Simulation summary

[a learned potential, quasi-harmonic to first order, at constant pressure, on a structure that the potential relaxed and DFT didn't] Ir₃Zr₅S [P6₃/mcm, hexagonal]: heat capacity at constant pressure at 300 K by a learned potential = 215.1 J/(mol K)
[a learned potential, quasi-harmonic to first order, at constant pressure, on a structure that the potential relaxed and DFT didn't] Hg₂CuMg₃Sr₃ [P6̄2m, hexagonal]: heat capacity at constant pressure at 300 K by a learned potential = 228.6 J/(mol K)
[a learned potential, quasi-harmonic to first order, at constant pressure, on a structure that the potential relaxed and DFT didn't] Hg₂Au₅MgPr₂ [R3̄m, rhombohedral]: heat capacity at constant pressure at 300 K by a learned potential = 254 J/(mol K)
[PET-OMAD, quasi-harmonic to first order, at constant pressure (on a structure that the potential relaxed and DFT didn't)] ordered Hf₀.₅Ti₀.₅Re [Fm3̄m, cubic]: heat capacity at constant pressure at 300 K by a learned potential = 47.6 J/(mol K)
[a learned potential, quasi-harmonic to first order, at constant pressure, on a structure that the potential relaxed and DFT didn't] AlSiCN [P3m1]: heat capacity at constant pressure at 300 K by a learned potential = 56.8 J/(mol K)
[PET-OMAD, quasi-harmonic to first order, at constant pressure (on a structure that the potential relaxed and DFT didn't)] SnPtZr [F4̄3m, cubic]: heat capacity at constant pressure at 300 K by a learned potential = 72.6 J/(mol K)
[PET-OMat, quasi-harmonic to first order, at constant pressure (on a structure that the potential relaxed and DFT didn't)] CrBO₃ [R3̄c, rhombohedral]: heat capacity at constant pressure at 300 K by a learned potential = 78.0 J/(mol K)
[a learned potential, quasi-harmonic to first order, at constant pressure, on a structure that the potential relaxed and DFT didn't] Zr3Nb2Sn4 [P63/mcm]: heat capacity at constant pressure at 300 K by a learned potential = 216.9 J/(mol K)
[PET-OMat, quasi-harmonic to first order, at constant pressure (on a structure that the potential relaxed and DFT didn't)] Th₃SiC [Cmcm, orthorhombic]: heat capacity at constant pressure at 300 K by a learned potential = 117.5 J/(mol K)
[PET-OMat, quasi-harmonic to first order, at constant pressure (on a structure that the potential relaxed and DFT didn't)] FePO₄ [I4̄, tetragonal]: heat capacity at constant pressure at 300 K by a learned potential = 100.8 J/(mol K)
[a learned potential, quasi-harmonic to first order, at constant pressure, on a structure that the potential relaxed and DFT didn't] gamma-LiFeO2 [I41/amd]: heat capacity at constant pressure at 300 K by a learned potential = 78.0 J/(mol K) [expt.: LiFeO2 (phase not stated): heat capacity = 19.81 cal/(mol K) (298.15 K)]
[PET-OMat, quasi-harmonic to first order, at constant pressure, on a structure that the potential relaxed and DFT didn't] Th2MoC2 [C2/m]: heat capacity at constant pressure at 300 K by a learned potential = 107.5 J/(mol K)
[PET-OMat, quasi-harmonic to first order, at constant pressure, on a structure that the potential relaxed and DFT didn't] CuCoLu₂B₈ [Amm2, orthorhombic]: heat capacity at constant pressure at 300 K by a learned potential = 205 J/(mol K)
[PET-OMat, quasi-harmonic to first order, at constant pressure (on a structure that the potential relaxed and DFT didn't)] GdNaRb₂Cl₆ [P2₁/c, monoclinic]: heat capacity at constant pressure at 300 K by a learned potential = 256 J/(mol K)
[PET-OMAD, quasi-harmonic to first order, at constant pressure, on a structure that the potential relaxed and DFT didn't] Cu₂HfSi₂ [I4/mmm, tetragonal]: heat capacity at constant pressure at 300 K by a learned potential = 115.0 J/(mol K)
[PET-OMAD, quasi-harmonic to first order, at constant pressure (on a structure that the potential relaxed and DFT didn't)] Al₂MgS₄ [I4̄2m, tetragonal]: heat capacity at constant pressure at 300 K by a learned potential = 149.8 J/(mol K)